Calculated properties

At the r2SCAN+rVV10 with HSE06 band edges level, an Y antisite on the Rb site (Y_{Rb}) in rhombohedral YRbS2 in R-3m, No. 166 (defect formation energy minimized over growth conditions) (remark: further charges may be stable) shows a formation energy at the VBM for charge state +2 of -3.66 eV and a formation energy at the VBM for charge state +1 of -1.07 eV.